Simulation summary

[r2SCAN] Hg [R-3m]: CIELAB lightness L* = 73, a* value = -7, yellowness (b*) = -18, C* = 19
[r2SCAN] Hf3NiIr2GaAl2 [Amm2, #38]: CIELAB lightness L* = 75, a* value = 4, yellowness (b*) = -1, C* = 4
[r2SCAN] Ca2Cu3Ga5 [Ibam, #72]: CIELAB lightness L* = 85, a* value = -6, yellowness (b*) = 12, C* = 14
[r2SCAN] ZrTaN [P4/nmm]: CIELAB lightness L* = 78, a* value = 0.00, yellowness (b*) = 14, C* = 14
[r2SCAN+rVV10] Ba3Au4As4 [C2/m, #12]: CIELAB lightness L* = 74, a* value = -3, yellowness (b*) = 6, C* = 7
[r2SCAN] BaSc2Pd9 [R-3m]: CIELAB lightness L* = 80, a* value = 3, yellowness (b*) = 1, C* = 3
[r2SCAN] BaPdCuSi [R3m, #160]: CIELAB lightness L* = 80, a* value = -5, yellowness (b*) = 15, C* = 16
[r2SCAN] Mg2PtGa8 [P4/mmm, #123]: CIELAB lightness L* = 91, a* value = -1, yellowness (b*) = 0.00, C* = 1
[r2SCAN] Ba4CaSn3O12 [Im-3m, #229]: CIELAB lightness L* = 29, a* value = 0.00, yellowness (b*) = -9, C* = 9
[r2SCAN] Sr3LaAl8 [P3m1, #156]: CIELAB lightness L* = 81, a* value = 0.00, yellowness (b*) = 0.00, C* = 1
[r2SCAN] HfPdIn5 [P4/mmm, #123]: CIELAB lightness L* = 82, a* value = -1, yellowness (b*) = 0.00, C* = 1
[r2SCAN] Ti6Al2N [I4/mmm, #139]: CIELAB lightness L* = 75, a* value = 0.00, yellowness (b*) = -8, C* = 8
[r2SCAN] La6RuIr2Pt [R3]: CIELAB lightness L* = 75, a* value = 0.00, yellowness (b*) = -1, C* = 2
[r2SCAN] Mn2FeCo2IrAl2 [P-4m2, #115]: CIELAB lightness L* = 76, a* value = 3, yellowness (b*) = 1, C* = 3
[r2SCAN] Ca3RhN3 [Cmcm]: CIELAB lightness L* = 58, a* value = 5, yellowness (b*) = -7, C* = 8
[r2SCAN] BaLa2Rh9 [R-3m, #166]: CIELAB lightness L* = 83, a* value = 1, yellowness (b*) = 5, C* = 5
[r2SCAN] ScHf2AuN [P4/mmm, #123]: CIELAB lightness L* = 76, a* value = -2, yellowness (b*) = -4, C* = 5
[r2SCAN] Y2C2F [C2/c]: CIELAB lightness L* = 64, a* value = -3, yellowness (b*) = 1, C* = 4
[r2SCAN] ZrTaRu2 [P4/mmm, #123]: CIELAB lightness L* = 76, a* value = -1, yellowness (b*) = -2, C* = 3
[r2SCAN] YScPdZn [F-43m, #216]: CIELAB lightness L* = 72, a* value = 4, yellowness (b*) = 25, C* = 25
[r2SCAN] Cu3Al [I4/mmm, #139]: CIELAB lightness L* = 78, a* value = 30, yellowness (b*) = 3, C* = 30
[r2SCAN] YThPt6 [P4/mmm, #123]: CIELAB lightness L* = 83, a* value = -5, yellowness (b*) = 0.00, C* = 5
[r2SCAN] BaInSn [P-6m2]: CIELAB lightness L* = 73, a* value = 2, yellowness (b*) = 7, C* = 7
[r2SCAN] Ti3Co2Ir [P4/mmm, #123]: CIELAB lightness L* = 76, a* value = 0.00, yellowness (b*) = -2, C* = 2